## BaVSe<sub>3</sub> (P2<sub>1</sub>/m)
r2SCAN+rVV10 shifted to the HSE06 gap results
static index of refraction (electronic only): 2.99
ε<sub>∞</sub>: 8.95
refractive index at 589 nm: 3.44
long-wavelength birefringence: 0.448
optical birefringence at 589 nm: 0.504
direct absorption edge (α = 1 μm⁻¹): 1.26 eV

## YCuAl<sub>2</sub> (R-3m)
DFT (r2SCAN) results
ρλ figure of merit along the worst transport axis: 25.2 ×10⁻¹⁶ Ω m²